| Formula | Symmetry | System | experiment | Theory | Mean electron mass [electron masses] |
|---|---|---|---|---|---|
| Y4S3O4 | Amm2 | - | - | vdW-DF-cx | 0.37 |
| HO$_{4}$V$_{2}$ | Pm | - | - | r2SCAN+U | 1.70 |
| Be$_{2}$Se$_{2}$Te$_{5}$Zn$_{5}$ | R3m | - | - | r²SCAN | 0.18 |
| Rb2Pa(PO4)2 | P-3 | - | - | r²SCAN | 8.30 |
| Cl$_{6}$NiPdTl$_{2}$ | Fm$\bar{3}$m | - | - | r2SCAN+U | 0.54 |
| O$_{2}$Si | P6$_{3}$22 | - | O2Si (amorphous): electron mass 0.5 m_e (film, tunnelling effective mass, thermally grown thin oxide, Fowler-Nordheim tunnelling) | TM | 0.58 |
| O$_{3}$Ta$_{2}$ | R$\bar{3}$ | - | - | r²SCAN | 1.77 |
| Br$_{2}$ClSc$_{2}$ | C2/m | - | - | r2SCAN+rVV10 | 2.40 |
| Bi$_{4}$Pd$_{3}$Zr$_{3}$ | I$\bar{4}$3d | - | - | r²SCAN | 0.53 |
| CuGe$_{4}$Ni$_{2}$O$_{12}$ | P$\bar{1}$ | - | - | r2SCAN+U | 10.00 |
| O$_{3}$Te | Pna2$_{1}$ | - | - | r²SCAN | 0.41 |
| La10S19 | P42/n | - | - | r²SCAN | 0.47 |
| As$_{2}$Cs$_{2}$InRb | Ibam | - | - | r2SCAN+rVV10 | 0.19 |
| Au$_{2}$GeO$_{3}$ | P2$_{1}$2$_{1}$2$_{1}$ | - | - | r2SCAN, without spin-orbit coupling, over all directions | 0.71 |
| RbS$_{3}$TlZr | P2$_{1}$/m | - | - | r2SCAN+rVV10 | 1.40 |
| Nb$_{2}$O$_{12}$Sr$_{6}$Zn | C2/m | - | - | r²SCAN | 1.10 |
| Li2CrF6 | P21/c | - | - | r2SCAN+U | 24.00 |
| LiSbSr | P$\bar{6}$m2 | - | - | r2SCAN+SOC | 0.61 |
| h-BN | - | uniaxial strain ∥ [1$\bar{1}$00]: +0.5% | - | r2SCAN+rVV10 | 0.54 |
| P$_{4}$Sr$_{5}$ | Cmce | - | - | r2SCAN+rVV10 | 1.20 |
| AsInS$_{3}$Se | P1 | - | - | DFT-LDA | 0.89 |
| cubic K$_{2}$O$_{3}$Sn$_{2}$ | - | - | - | r²SCAN | 0.95 |
| CsS$_{2}$Sb | R3m | - | - | MN15-L | 0.26 |
| K$_{2}$SiTe$_{4}$Zn | I$\bar{4}$2m | - | - | r2SCAN+rVV10 | 0.35 |